Li2 O6 Ta1 V1 [R3] | HSE06 | computed least direct gap 4.18 eV | density 5.70 g/cm³
Be2 N2 Zn1 [P4₂/nmc] | r²SCANh | computed least direct gap 4.12 eV | density 4.43 g/cm³